Simulation summary

PBEsol run on Ca₄Zn₄As₃PH₄ (space group Cm, #8) finished: unit-cell volume (32 atoms) = 545.7 Å³, volume per atom = 17.05 Å³
PBEsol run on Si₃GeSn₂ (space group P3m1, #156) finished: unit-cell volume = 150.3 Å³, number of atoms in the cell = 6
LDA run on BaHfFe₂Si₂ (space group P4mm, #99) finished: unit-cell volume = 114.4 Å³, number of atoms in the cell = 6, volume per atom = 19.06 Å³
r2SCAN run on KAu₃S₂ (space group R3̄m, #166) finished: unit-cell volume (hexagonal axes, Z = 3) = 389.5 Å³
AM05 run on InAs (space group P-6m2) finished: unit-cell volume (Z = 1) = 43.44 Å³
r2SCAN run on LiIn2Pb (space group P4/mmm) finished: unit-cell volume (4 atoms) = 98.48 Å³, volume per atom = 24.62 Å³
PBEsol run on AgPtCuAl₅ (space group P4mm, #99) finished: unit-cell volume = 119.8 Å³, number of atoms in the cell = 8
PBE run on Rh5Sn3 (space group P63/mcm) finished: unit-cell volume = 288.2 Å³, number of formula units Z = 2